When amorphous Co86Zr8B6 is calculated with r²SCAN (remark: a learned potential made the glass), the density is 8.47 g/cm³. We ran HSE on lanthanum on the hafnium site neighboring lanthanum on the zirconium site (La_Hf–La_Zr) in ordered Hf0.5Zr0.5O2 [Pc] (an ordered alloy) (remark: the host may rearrange around La_Hf–La_Zr(+1)) and found that its transition level above valence band (+1/0) is 0.64 eV and its transition level below conduction band (+1/0) is 4.94 eV. We ran r²SCAN+U on PtCr2O6 [Pnnm] and found that its vibrational free energy (50 K) is 77 meV/atom, its vibrational free energy (100 K) is 76 meV/atom, its vibrational free energy (200 K) is 70 meV/atom, its vibrational free energy (298 K) is 58 meV/atom, its vibrational free energy (600 K) is -13 meV/atom and its vibrational free energy (1000 K) is -161 meV/atom. When Eu6SeO12 [R-3] is calculated with r²SCAN, the energy above hull is 1 meV/atom, the cohesive energy is 5.30 eV/atom and the density is 7.39 g/cm³.